{"formula": "gamma-GaSe", "sg": "R3m", "xc": "HSE06+SOC", "undoped carriers of each sign (900 K) [per cm³]": 7.5e+14}
{"formula": "Bi6GeSe10", "sg": "R-3m", "xc": "HSE06+SOC", "undoped carriers of each sign (300 K) [per cm³]": 5.3e+16, "undoped carriers of each sign (600 K) [per cm³]": 1.3e+18, "undoped carriers of each sign (900 K) [per cm³]": 6.8e+18}
{"formula": "rocksalt LaP", "sg": "Fm-3m", "xc": "HSE06+SOC", "undoped carriers of each sign (300 K) [per cm³]": 1.9e+18, "undoped carriers of each sign (600 K) [per cm³]": 1.2e+19, "undoped carriers of each sign (900 K) [per cm³]": 3.2e+19}
{"formula": "MgCuYTe3", "sg": "P21/m", "xc": "r2SCAN+SOC", "remark": "The undoped crystal's own electrons and holes change the coefficient by 10 μV/K or more up to 10¹⁸ per cm³ at 600 K and up to 10¹⁹ at 900 K, and the second set's often at heavier doping and lower temperature too. Those values hang on the gap, and on giving electrons and holes the same relaxation time. r2SCAN usually makes a gap too narrow. HSE06 gives these bands a gap of 0.88 eV", "undoped carriers of each sign (300 K) [per cm³]": 4.3e+14, "undoped carriers of each sign (600 K) [per cm³]": 2.1e+17, "undoped carriers of each sign (900 K) [per cm³]": 2.4e+18}
{"formula": "PbO2", "sg": "C2/m", "xc": "HSE06+SOC", "undoped carriers of each sign (600 K) [per cm³]": 5.4e+16, "undoped carriers of each sign (900 K) [per cm³]": 1.3e+18}
{"formula": "YSbS3", "sg": "P21/m", "xc": "HSE06+SOC", "undoped carriers of each sign (900 K) [per cm³]": 3.2e+16}
{"formula": "Rb2SnI6", "sg": "Fm-3m", "xc": "HSE06+SOC", "undoped carriers of each sign (300 K) [per cm³]": 2.2e+14, "undoped carriers of each sign (600 K) [per cm³]": 1.6e+17, "undoped carriers of each sign (900 K) [per cm³]": 2e+18}
{"formula": "Zr3Ba4S10", "sg": "I4/mmm", "xc": "r2SCAN+SOC", "remark": "The undoped crystal's own electrons and holes change the coefficient by 10 μV/K or more up to 10¹⁸ per cm³ at 600 K and up to 10¹⁹ at 900 K, and the second set's often at heavier doping and lower temperature too. Those values, of which some even have their sign reversed, hang on the gap, and on giving electrons and holes the same relaxation time. r2SCAN usually makes a gap too narrow. HSE06 gives these bands a gap of 1.18 eV", "undoped carriers of each sign (600 K) [per cm³]": 1e+17, "undoped carriers of each sign (900 K) [per cm³]": 1.9e+18}
{"formula": "ThGeTe", "sg": "I4/mmm", "xc": "HSE06+SOC", "undoped carriers of each sign (300 K) [per cm³]": 2.4e+20, "undoped carriers of each sign (600 K) [per cm³]": 3.2e+20, "undoped carriers of each sign (900 K) [per cm³]": 4.2e+20}
{"formula": "Cu2MoO4", "sg": "Fddd", "xc": "r2SCAN+SOC", "undoped carriers of each sign (900 K) [per cm³]": 3.2e+16}
{"formula": "Ag3InAs2O8", "sg": "C2/m", "xc": "r2SCAN+SOC", "remark": "The undoped crystal's own electrons and holes change the coefficient by 10 μV/K or more up to 10¹⁸ per cm³ at 600 K and up to 10¹⁹ at 900 K, and the second set's often at heavier doping and lower temperature too. Those values, of which some even have their sign reversed, hang on the gap, and on giving electrons and holes the same relaxation time. r2SCAN usually makes a gap too narrow. HSE06 gives these bands a gap of 2.00 eV", "undoped carriers of each sign (600 K) [per cm³]": 5.1e+16, "undoped carriers of each sign (900 K) [per cm³]": 1.3e+18}
{"formula": "TiNb3O6", "sg": "R-3", "xc": "HSE06+SOC", "undoped carriers of each sign (900 K) [per cm³]": 2.1e+17}
{"formula": "Ba2S3", "sg": "I41md", "xc": "r2SCAN+SOC", "undoped carriers of each sign (900 K) [per cm³]": 6.8e+15}
{"formula": "Ga2CaBa2As4", "sg": "C2/m", "xc": "HSE06+SOC", "undoped carriers of each sign (300 K) [per cm³]": 1.1e+15, "undoped carriers of each sign (600 K) [per cm³]": 5.5e+17, "undoped carriers of each sign (900 K) [per cm³]": 5.9e+18}
{"formula": "AuCdSb", "sg": "F-43m", "xc": "HSE06+SOC", "undoped carriers of each sign (300 K) [per cm³]": 1.9e+21, "undoped carriers of each sign (600 K) [per cm³]": 1.9e+21, "undoped carriers of each sign (900 K) [per cm³]": 2e+21}
{"formula": "Ti2CeO6", "sg": "C2/c", "xc": "r2SCAN+SOC", "undoped carriers of each sign (900 K) [per cm³]": 1e+17}
{"formula": "OsSbSe", "sg": "P21/c", "xc": "r2SCAN+SOC", "remark": "The undoped crystal's own electrons and holes change the coefficient by 10 μV/K or more up to 10¹⁸ per cm³ at 900 K, and the second set's often at heavier doping and lower temperature too. Those values hang on the gap, and on giving electrons and holes the same relaxation time. r2SCAN usually makes a gap too narrow. HSE06 gives these bands a gap of 1.63 eV", "undoped carriers of each sign (600 K) [per cm³]": 7.8e+15, "undoped carriers of each sign (900 K) [per cm³]": 6.8e+17}
{"formula": "AuSrBaN", "sg": "Cmcm", "xc": "HSE06+SOC", "undoped carriers of each sign (300 K) [per cm³]": 9.9e+17, "undoped carriers of each sign (600 K) [per cm³]": 1.2e+19, "undoped carriers of each sign (900 K) [per cm³]": 3.5e+19}
{"formula": "Ag3RhP2O8", "sg": "C2/m", "xc": "r2SCAN+SOC", "undoped carriers of each sign (900 K) [per cm³]": 2.1e+16}
{"formula": "Sr2Bi2O2S3", "sg": "C2/m", "xc": "HSE06+SOC", "undoped carriers of each sign (900 K) [per cm³]": 4.4e+15}
{"formula": "BiKP2S6", "sg": "P21", "xc": "r2SCAN+SOC", "undoped carriers of each sign (900 K) [per cm³]": 6.9e+15}
{"formula": "SnSc3B", "sg": "Pm-3m", "xc": "HSE06+SOC", "undoped carriers of each sign (300 K) [per cm³]": 1.9e+20, "undoped carriers of each sign (600 K) [per cm³]": 3.1e+20, "undoped carriers of each sign (900 K) [per cm³]": 4.4e+20}
{"formula": "ScSbTe3", "sg": "Pnma", "xc": "r2SCAN+SOC", "remark": "The undoped crystal's own electrons and holes change the coefficient by 10 μV/K or more up to 10¹⁸ per cm³ at 600 K and up to 10¹⁹ at 900 K, and the second set's often at heavier doping and lower temperature too. Those values hang on the gap, and on giving electrons and holes the same relaxation time. r2SCAN usually makes a gap too narrow. HSE06 gives these bands a gap of 0.95 eV", "undoped carriers of each sign (600 K) [per cm³]": 1.1e+17, "undoped carriers of each sign (900 K) [per cm³]": 2.3e+18}
{"formula": "YB4", "sg": "P4/mbm", "xc": "HSE06+SOC", "undoped carriers of each sign (300 K) [per cm³]": 7.7e+20, "undoped carriers of each sign (600 K) [per cm³]": 8.1e+20, "undoped carriers of each sign (900 K) [per cm³]": 8.8e+20}